[PBEsol] Cd5SeTe4 in R3m: conventional cell volume (hexagonal axes) = 989.4 Å³, number of formula units Z = 3